Calculated properties

CoCuInBi (Pmn21) / DFT (r2SCAN) / elastic-constant Debye temperature TD 249.6 K
orthorhombic NdP₅O₁₄ / DFT (r2SCAN) / energy offset between the first and second valence bands 0.00 eV
Li7TcO6 (R3) / DFT (r2SCAN) / magnetic moment per atom 0.14 μ_B/atom
tetragonal Pd₅CuP (palladium copper phosphide) (P4/mmm) / DFT (r2SCAN) / formation enthalpy -0.33 eV/atom
orthorhombic Pd₃Pt₂Sb (palladium platinum antimonide) (Cmmm), (001)-oriented surface / DFT (r2SCAN) / surface energy γ 1.48 J/m2
NdPS (Pnma), at 300 K / DFT (r2SCAN) / median group speed of heat-carrying modes in the direction of best heat conduction 2.0 km s⁻¹ / median τph (heat carriers, highest-κ direction) 12 ps
orthorhombic CuInSeS(012) (I2₁2₁2₁) / DFT (r2SCAN) / surface energy γ 0.50 J/m2
rhombohedral intermetallic LaRh₂IrAl₄ (R-3m) / DFT (r2SCAN) / DOS at the Fermi level 0.35 per eV per atom
hafnium titanium tantalum oxide glass (Hf₀.₈₃Ti₀.₀₉Ta₀.₀₈O₂.₀₄) / r2SCAN+rVV10 (remark: a learned potential made the glass) / Cahill–Pohl κ_min at 300 K 0.90 W/(m·K) / high-T Cahill-Watson-Pohl minimum thermal conductivity 1.0 W/(m·K) / longitudinal speed of sound 4.64 km s⁻¹ / shear-wave velocity VS 2.44 km s⁻¹
monoclinic intermetallic La₄YIn (P2₁/m) / DFT (r2SCAN) / formation enthalpy -0.21 eV/atom
monoclinic PuBO₃ (P2₁/m) / r2SCAN+U / distance between the nearest boron and oxygen atoms 1.37 angstrom / distance between the nearest plutonium and oxygen atoms 2.35 angstrom
monoclinic Bi₇Ta₃O₁₈ (bismuth tantalum oxide) (C2/m), lead-on-bismuth substitution / the study of a defect (r2SCAN, against HSE06's band edges) / defect formation enthalpy at mid-gap EF under the growth conditions most favourable to the defect -0.04 eV